With r2SCAN+rVV10, we obtain for monoclinic ZnC2PH6F in P21/c a net magnetic moment of 0.00 μB per formula unit. With DFT (r2SCAN), we obtain for tetragonal sodium antimonate in I41 a net magnetic moment of 0.00 μB per formula unit.